Computed values

Mo2Si3 in I4/mmm was studied in r2SCAN, where its unit cell volume (Z = 2) equals 135.9 Å³.
Cd3ZnCl8 in C2/m was studied in PBE+D3(BJ), where its unit cell volume equals 582.7 Å³ and its number of formula units Z equals 2.
epsilon-tantalum nitride in P-62m was studied in PBEsol, where its unit cell volume equals 67.14 Å³ and its number of formula units Z equals 3.
Within r2SCAN, SnPb5SeTeS4 in Pm is found to have a unit cell volume of 345.0 Å³ and a number of atoms in the cell of 12.